Simulation summary

compound	space group	system	method	remark	result
K6FeBr8	I4/mmm	-	r2SCAN+U+rVV10	-	number of 3p electrons per potassium atom in filled states 6.0; barycentre of the filled part of the K 3p band referenced to the valence band edge Ev -12.30 eV; number of 3d electrons per iron atom in filled states 6.2; barycentre of the filled part of the Fe 3d band referenced to the valence band edge Ev -3.47 eV; number of 4p electrons per bromine atom in filled states 5.7; barycentre of the filled part of the Br 4p band referenced to the valence band edge Ev -1.47 eV
amorphous Hf0.58La0.34Al0.08O1.79	-	-	r2SCAN meta-GGA	a learned potential made the glass	DC dielectric constant 20.3
ZrIr2Ga	No. 139	-	r2SCAN meta-GGA	without LO-TO splitting	highest Γ-point phonon frequency 236 cm-1
KAuI6	No. 2	-	r2SCAN+rVV10 shifted to the HSE06 gap	-	theoretical onset–gap separation (E_onset − E_gap) 0.36 eV; photon energy at which the direct absorption coefficient reaches 10 μm⁻¹ 1.90 eV; direct-transition absorption coefficient α(589 nm) 20 per μm; photovoltaic efficiency limit of a 0.5 μm film from direct optical transitions 21.7 %
Ru2Ge3	P-4c2	-	r2SCAN meta-GGA	-	wavenumber of the most intense infrared band 313 cm-1; highest infrared intensity among the vibrational modes 687 km/mol; sum of IR intensities 4485 km/mol; maximum polar LO phonon wavenumber 351 cm-1
Zr2Ga2Al	No. 127	-	r2SCAN meta-GGA	-	ħω_p 2.88 eV; square root of the mean-square Fermi velocity 4.33 ×10⁵ m/s; figure of merit ρ0λ 26.1 ×10⁻¹⁶ Ω m²; min. plasma freq. 2.33 eV; highest plasma frequency ωp in any direction 3.75 eV; resistivity scaling figure of merit ρλ for the best axis 14.7 ×10⁻¹⁶ Ω m²
Ba2Pd6ZnSn	No. 12	-	r2SCAN meta-GGA	-	number of 5s electrons per tin atom in filled states 1.5; centroid of the occupied Sn 5s PDOS (EF = 0) -7.83 eV; number of 5p electrons per tin atom in filled states 2.9; centroid of the occupied Sn 5p PDOS (EF = 0) -2.92 eV
B3Se2S	No. 164	point defect H(i)	r2SCAN+rVV10, against HSE06's band edges	-	donor level below the CBM 1.43 eV; acceptor transition level relative to the valence band maximum 1.05 eV; deepest defect transition level, from the nearer of the VBM and CBM 1.05 eV; ΔE_form(H_i, q = +1) at the VBM 1.54 eV